First-principles data

formula & symmetry & system & theory & remark & substitution energy [eV] \\
\hline
M'-type lutetium orthotantalate & - & Cd substitutional on Lu, site fraction 1/4 & N12 & - & 8.36 \\
Zr2TiS2Se4 & P3m1, no. 156 & Ta substitutional on Zr (next to 6 Se), site fraction 1/8 & rVV10 & - & 1.67 \\
Rh3Sn & Pm-3m, no. 221 & Sb substitutional on Sn, site fraction 1/8 & r2SCAN+SOC & - & 0.00 \\
Sr4Hf3ZrO12 & P-1 & P substituting for O (site 6 of 6), 1 in 24 & MACE-MPA-0 (machine-learned potential) & - & 7.35 \\
K2ScTlI6 & R3, no. 146 & Se substitutional on I (site 2 of 2), site fraction 1/24 & r2SCAN+D3(BJ)-ATM & doubtful: it includes the strain energy of another functional's geometry & 1.88 \\
CV2 & P-3m1 & Se substituting for C, 1 in 9 & SCAN+rVV10 & doubtful: it includes the strain energy of another functional's geometry & 3.77 \\
LaPtCu4 & P-6m2 & Co substituting for Pt, 1 in 6 & SevenNet-l3i5 (machine-learned potential) & - & 1.41 \\
Cs2PdH2 & I4/mmm, no. 139 & Rb substitutional on Cs, site fraction 1/10 & HSE06 & - & 0.05 \\
MgCo6P4 & P-6m2, no. 187 & Cl substitutional on P (9-fold site), site fraction 1/12 & PET-OMAD-S (machine-learned potential) & - & 4.47 \\
Mo3Ni & Pm-3n, no. 223 & Pd substitutional on Ni, site fraction 1/8 & r2SCAN+rVV10 & - & 0.19 \\
TiAuIn2 & P4/mmm & Pb substituting for In, 1 in 16 & SevenNet-l3i5 (machine-learned potential) & - & 0.51 \\
V3GaO8 & P1, no. 1 & P substitutional on O (site 6 of 8), site fraction 1/24 & PBEsol & - & 5.75 \\
MgMoN2 & P6_3/mmc, no. 194 & Cd substitutional on Mg, site fraction 1/8 & PET-OMAD-S+D3(BJ) (machine-learned potential) & - & 4.26 \\
Hg3Zn5S4Te4 & Pm, no. 6 & Cl substitutional on Te (site 4 of 4), site fraction 1/8 & LDA & doubtful: it includes the strain energy of another functional's geometry & -0.05 \\
FeCo4Ga3 & P4/mmm, no. 123 & Os substitutional on Fe, site fraction 1/4 & MS-B86bl & doubtful: it includes the strain energy of another functional's geometry & 1.36 \\
Pd4Zn2SnGe & P4/mmm, no. 123 & Ni substitutional on Zn (8-fold site), site fraction 1/8 & SOGGA & doubtful: it includes the strain energy of another functional's geometry & 0.67 \\